r2SCAN+rVV10, averaged at 300 K run on Hg₂WO₄ (space group P2/c, No. 13) finished: average hole effective mass = 0.95 m₀